First-principles data

cubic ZrO2 in No. 225
functional: SevenNet-0+D3(BJ) (machine-learned potential)
unit cell volume (12 atoms): 134.2 Å³